ScSiSe$_3$ in No. 148
functional: r²SCAN+rVV10
layer thickness between outermost nuclei: 3.43 Å
layer strain when freed: 0.0 %
layer spacing in the crystal: 6.66 Å
shortest contact between layers: 3.88 Å

UP2O6F2 in P-3m1
functional: r²SCAN+rVV10
layer thickness between outermost nuclei: 6.42 Å
layer spacing in the crystal: 5.16 Å
shortest contact between layers: 2.99 Å

CaSbS$_2$F in No. 129
functional: r²SCAN+rVV10
layer thickness between outermost nuclei: 10.27 Å
layer strain when freed: 0.0 %
layer spacing in the crystal: 13.56 Å
shortest contact between layers: 3.48 Å

RhMgSrBa in No. 160
functional: r²SCAN+rVV10
layer thickness between outermost nuclei: 4.14 Å
layer strain when freed: 0.6 %
layer spacing in the crystal: 8.19 Å
shortest contact between layers: 4.74 Å

TiOBr in No. 59
functional: r²SCAN+U+rVV10
layer thickness between outermost nuclei: 5.61 Å
layer strain when freed: 0.0 %
layer spacing in the crystal: 8.51 Å
shortest contact between layers: 3.88 Å

SnLiI$_4$ in No. 12
functional: r²SCAN+rVV10
layer thickness between outermost nuclei: 3.57 Å
layer spacing in the crystal: 6.90 Å
shortest contact between layers: 4.06 Å

HgI$_2$ in No. 137
functional: r²SCAN+rVV10
layer thickness between outermost nuclei: 3.59 Å
layer strain when freed: -1.2 %
layer spacing in the crystal: 6.23 Å
shortest contact between layers: 4.12 Å